First-principles data

| Formula | Space group | Method | Result |
|---|---|---|---|
| MgZnSnSe4 | I-4, tetragonal | r²SCAN+rVV10 | electron density of states mass 0.21 m_e; effective density of conduction states at 300 K 2.5e+18 per cm³; distance to the next conduction band 1.27 eV; hole mass 0.90 m_e; hole density of states mass 2.1 m_e; effective density of valence states at 300 K 7.4e+19 per cm³ |
| LaBi4Fe5O15 | P1, triclinic | r²SCAN+U | electron density of states mass 2.4 m_e; effective density of conduction states at 300 K 9.1e+19 per cm³; distance to the next conduction band of its spin 0.05 eV; distance to the conduction bottom of the other spin 0.03 eV; hole mass 4.5 m_e; hole density of states mass 6.0 m_e |
| CsScPuBr6 | C2 | r²SCAN+rVV10 | electron density of states mass 8.2 m_e; effective density of conduction states at 300 K 5.9e+20 per cm³; distance to the next conduction band of its spin 0.00 eV; distance to the conduction bottom of the other spin 0.45 eV; hole density of states mass 10 m_e; effective density of valence states at 300 K 8e+20 per cm³ |
| C12H21N2NaS | P-1, triclinic | r²SCAN+rVV10 | electron density of states mass 11 m_e; effective density of conduction states at 300 K 9.7e+20 per cm³; distance to the next conduction band 0.07 eV; hole mass 11 m_e; hole density of states mass 9.6 m_e; effective density of valence states at 300 K 7.4e+20 per cm³ |
| NaTbS2 | R-3m, rhombohedral | r²SCAN | electron density of states mass 1.4 m_e; effective density of conduction states at 300 K 4e+19 per cm³; distance to the next conduction band 2.78 eV; hole mass 1.1 m_e; hole density of states mass 2.2 m_e; effective density of valence states at 300 K 8.1e+19 per cm³ |
| TmMoO4 | C2/c, monoclinic | r²SCAN+U | electron density of states mass 1.3 m_e; effective density of conduction states at 300 K 3.8e+19 per cm³; distance to the next conduction band of its spin 0.60 eV; hole mass 7.0 m_e; hole density of states mass 10 m_e; effective density of valence states at 300 K 8.2e+20 per cm³ |
| Na2Ga3Sb3 | Pnma | r²SCAN+rVV10 | electron density of states mass 0.29 m_e; effective density of conduction states at 300 K 3.9e+18 per cm³; distance to the next conduction band 0.00 eV; hole mass 0.31 m_e; hole density of states mass 0.34 m_e; effective density of valence states at 300 K 5e+18 per cm³ |
| Ca3OSe2 | C2/c, monoclinic | r²SCAN | electron density of states mass 1.3 m_e; effective density of conduction states at 300 K 3.9e+19 per cm³; distance to the next conduction band 0.09 eV; hole mass 1.5 m_e; hole density of states mass 2.4 m_e; effective density of valence states at 300 K 9.3e+19 per cm³ |
| BaSrTeSe | R3m, rhombohedral | r²SCAN+rVV10 | electron density of states mass 0.98 m_e; effective density of conduction states at 300 K 2.4e+19 per cm³; distance to the next conduction band 2.40 eV; hole mass 0.75 m_e; hole density of states mass 1.2 m_e; effective density of valence states at 300 K 3.4e+19 per cm³ |
| Sr2ZnH6 | P-3m1, trigonal | r²SCAN | electron density of states mass 0.40 m_e; effective density of conduction states at 300 K 6.3e+18 per cm³; distance to the next conduction band 2.59 eV; hole mass 0.44 m_e; hole density of states mass 1.0 m_e; effective density of valence states at 300 K 2.7e+19 per cm³ |
| CaYFe2O6 | Pmn21 | r²SCAN+U | electron density of states mass 2.0 m_e; effective density of conduction states at 300 K 7.1e+19 per cm³; distance to the next conduction band of its spin 1.54 eV; hole mass 1.3 m_e; hole density of states mass 1.9 m_e; effective density of valence states at 300 K 6.7e+19 per cm³ |
| LuBi3O6 | R-3 | r²SCAN | electron density of states mass 1.3 m_e; effective density of conduction states at 300 K 3.9e+19 per cm³; distance to the next conduction band 0.36 eV; hole mass 2.1 m_e; hole density of states mass 4.0 m_e; effective density of valence states at 300 K 2e+20 per cm³ |
| Na2HfTe3O12 | R-3m, rhombohedral | r²SCAN | electron density of states mass 0.43 m_e; effective density of conduction states at 300 K 7.2e+18 per cm³; distance to the next conduction band 3.10 eV; hole mass 2.9 m_e; hole density of states mass 8.1 m_e; effective density of valence states at 300 K 5.8e+20 per cm³ |
| SrAlON | Pca21 | r²SCAN | electron density of states mass 0.38 m_e; effective density of conduction states at 300 K 5.8e+18 per cm³; distance to the next conduction band 0.17 eV; hole mass 2.2 m_e; hole density of states mass 3.5 m_e; effective density of valence states at 300 K 1.6e+20 per cm³ |
| Ba2Ta2TeO10 | Pbca | r²SCAN | electron density of states mass 1.8 m_e; effective density of conduction states at 300 K 6e+19 per cm³; distance to the next conduction band 0.00 eV; hole mass 7.7 m_e; hole density of states mass 11 m_e; effective density of valence states at 300 K 8.6e+20 per cm³ |
| InGaTeO6 | P-31c, trigonal | r²SCAN | electron density of states mass 0.25 m_e; effective density of conduction states at 300 K 3.2e+18 per cm³; distance to the next conduction band 2.19 eV; hole mass 6.7 m_e; hole density of states mass 18 m_e; effective density of valence states at 300 K 2e+21 per cm³ |